DFT results

At the r2SCAN level, Ca$_{2}$PdSi$_{2}$ in P4/mbm shows a unit cell volume (10 atoms) of 202.8 Å³.
At the r2SCAN+rVV10 level, NaHfSb$_{2}$ in R-3m shows a unit cell volume (hexagonal axes, Z = 3) of 325.6 Å³ and a volume per atom of 27.13 Å³.
According to r2SCAN, Fe2CoPt in P4/mmm has a unit cell volume (Z = 1) of 50.76 Å³.
According to PET-MAD-S 1.6 (machine-learned potential), TaNb$_{2}$V$_{2}$ in Cmcm has a unit cell volume (20 atoms) of 327.8 Å³.
At the TPSSh level, LaAlSe$_{2}$ in Pm shows a unit cell volume (4 atoms) of 98.38 Å³.
At the LDA level, ZrP in Fm-3m shows a unit cell volume of 140.7 Å³ and a number of formula units Z of 4.
According to r2SCAN, Ti$_{2}$TlC MAX phase has a unit cell volume (8 atoms) of 122.1 Å³ and a volume per atom of 15.26 Å³.
At the r2SCAN level, VTaC2 in P4/mmm shows a unit cell volume of 40.85 Å³ and a number of atoms in the cell of 4.
According to PBEsol, In2AlPSb2 in Pm has a unit cell volume (12 atoms) of 350.2 Å³.
At the r2SCAN level, Ca$_{4}$Mg$_{4}$SnGe$_{3}$ in I4mm shows a unit cell volume of 590.3 Å³ and a number of atoms in the cell of 24.
According to r2SCAN, Mg4CoIn in Immm has a unit cell volume of 487.2 Å³ and a number of atoms in the cell of 24.
According to r2SCAN, Rh$_{3}$IrCu in P-1 has a unit cell volume (Z = 2) of 134.8 Å³.
At the SevenNet-0 (machine-learned potential) level, W$_{2}$N in Pmmn shows a unit cell volume (Z = 2) of 73.99 Å³.
At the rigid-ion Morse (force field) level, Ge$_{3}$SiO$_{8}$ in Pmmm shows a unit cell volume of 109.7 Å³ and a number of formula units Z of 1.
According to PBEsol+D3(BJ), rhombohedral Sb$_{2}$Se$_{3}$ in R-3m has a unit cell volume (hexagonal axes, Z = 3) of 371.1 Å³.
According to LC-ωPBE, GaAl$_{3}$Sb$_{2}$As$_{2}$ in Amm2 has a unit cell volume (16 atoms) of 398.0 Å³.
According to r2SCAN+U, Cu$_{2}$HgO$_{4}$ in I4$_{1}$/a has a unit cell volume (28 atoms) of 310.2 Å³.
At the r2SCAN level, BaRh$_{2}$Si$_{2}$ in I4/mmm shows a unit cell volume of 206.2 Å³ and a number of formula units Z of 2.
At the PBEsol level, BaSrPdO$_{2}$Se in I4/mmm shows a unit cell volume (24 atoms) of 466.8 Å³.
At the r2SCAN+rVV10 level, ZrCl$_{2}$F$_{2}$ in I4/mmm shows a unit cell volume of 241.7 Å³ and a number of formula units Z of 2.
At the r2SCAN level, In$_{2}$AgAu$_{5}$O$_{4}$ in Pm shows a unit cell volume of 229.8 Å³ and a number of formula units Z of 1.
At the optB88-vdW level, LiICl$_{2}$ in P6$_{3}$/mmc shows a unit cell volume of 218.7 Å³ and a number of formula units Z of 2.
According to PBEsol, Hf$_{4}$PtCd in C2/m has a unit cell volume (Z = 2) of 237.7 Å³ and a volume per atom of 19.81 Å³.
At the r2SCAN+rVV10 level, Tl$_{2}$CeAcSe$_{4}$ in P2/m shows a unit cell volume of 259.4 Å³ and a number of atoms in the cell of 8.
According to HSEsol, NaCu$_{2}$ScB$_{2}$S$_{6}$ in P-3 has a unit cell volume (Z = 1) of 229.7 Å³.
At the r2SCAN level, Heusler Ni$_{2}$MnSn in Fm-3m shows a unit cell volume (16 atoms) of 218.3 Å³.
At the r2SCAN level, Ca$_{2}$ScTaO$_{6}$ in R-3 shows a unit cell volume (hexagonal axes) of 371.0 Å³ and a number of atoms in the cell of 30.
According to PET-MAD-S 1.6+D3(BJ) (machine-learned potential), YFCl$_{2}$ in P6$_{3}$/mmc has a unit cell volume of 171.5 Å³, a number of formula units Z of 2 and a volume per atom of 21.44 Å³.
At the r2SCAN level, Zr$_{4}$CoCu in I422 shows a unit cell volume of 223.6 Å³, a number of atoms in the cell of 12 and a volume per atom of 18.63 Å³.
At the r2SCAN level, Sc$_{2}$TeO$_{6}$ in P321 shows a unit cell volume of 319.7 Å³ and a number of atoms in the cell of 27.
According to MS-B86bl, chalcopyrite MgGeP$_{2}$ has a unit cell volume of 358.4 Å³ and a number of atoms in the cell of 16.
At the PET-MAD-S 1.6 (machine-learned potential) level, TiV2Si2C5 in P3m1 shows a unit cell volume (Z = 1) of 113.1 Å³ and a volume per atom of 11.31 Å³.